Calculated properties

CuAu-ordered copper gallium telluride by hybrid DFT (HSE06) => unit cell volume (4 atoms) 110.4 Å³
rhombohedral CuBa2O2Cl (space group R-3m) by PET-MAD-S 1.6 (machine-learned potential) => unit cell volume (hexagonal axes, 18 atoms) 452.5 Å³
LuNi4Al (space group F-43m) by hybrid DFT (HSE06) => unit cell volume (24 atoms) 316.4 Å³
monoclinic Ga2AlP3O12 (space group C2) by SevenNet-0 (machine-learned potential) => unit cell volume (Z = 2) 492.9 Å³
SrLaTiTaO4N2 (space group P1) by DFT (r2SCAN) => unit cell volume (Z = 1) 127.4 Å³
rhombohedral SnBaTe2 (space group R-3m) by PET-MAD-S 1.6 (machine-learned potential) => unit cell volume (hexagonal axes) 457.6 Å³, number of atoms in the cell 12
hexagonal HoK3Si2O7 (space group P63/mcm) by DFT (r2SCAN) => unit cell volume (Z = 6) 1197 Å³
ZrMn6Sn6 (space group P6/mmm) by r²SCAN+rVV10 => unit cell volume 240.5 Å³, number of formula units Z 1, volume per atom 18.50 Å³
RuCuAl2 (space group R3m) by DFT (PBEsol) => unit cell volume (hexagonal axes) 164.2 Å³, number of atoms in the cell 12, volume per atom 13.68 Å³
monoclinic ordered CoGe0.5Si0.5 (space group P21) by DFT (PBE) => unit cell volume (8 atoms) 93.64 Å³
chalcopyrite AgGaSe2 (space group I-42d) by DFT (PBEsol) => unit cell volume (Z = 4) 388.8 Å³
In2AlGaSe4 (space group P1) by PET-OMAD-S (machine-learned potential) => unit cell volume (8 atoms) 204.9 Å³
triclinic Ni8Co3SnP8O32 (space group P1) by r²SCAN+U => unit cell volume 587.6 Å³, number of formula units Z 1, volume per atom 11.30 Å³
trigonal Al2Ga3InSb6 (space group P3m1) by DFT (PBE) => unit cell volume (12 atoms) 374.0 Å³
A15 Mo3Ge (space group Pm-3n) by DFT (r2SCAN) => unit cell volume 120.2 Å³, number of atoms in the cell 8, volume per atom 15.02 Å³
Th3P4-type Nd3Te4 by HSE06+D3 => unit cell volume (28 atoms) 807.5 Å³